1. MnFeCo₂Ni₄ (Pmm2, #25): DFT (PBE) (remark: another spin order may be lower) total spin moment per formula unit 11.36 μB
2. VSb (Cmcm, #63): r²SCAN+rVV10 total spin moment per formula unit 0.00 μB